Computed values

Crystal; Symmetry; Method; Remark; Result
crystalline CrNi gate on a-ZrO2, with 2 interfacial O atoms per nm²; -; r2SCAN with HSE06 band edges; "a learned potential made the glass; doubtful"; hole barrier 3.502 eV
GdSnO; P4/nmm; MACE-MPA-0 (machine-learned potential); -; "shear modulus (Hill average) 29.36 GPa; Young's modulus (Hill average) 77.74 GPa; elastic constant C11 113.7 GPa; elastic constant C12 54.77 GPa; elastic constant C13 48.13 GPa; elastic constant C33 133.3 GPa"
Hf2TiMnAl3; P6mm; WC; doubtful; theoretical band gap 0.00 eV
Y2Ru3IrGe4; P-4m2; r2SCAN meta-GGA; -; formation energy -0.76 eV/atom